formula  space group  functional  remark  dissociative adsorption barrier of gas-phase NH$_{3}$ (r2SCAN) [eV]
Hf$_{3}$GeN (130)  Cmcm  DFT-r2SCAN  on (130), with the saddle 0.56 eV below the gas  0.00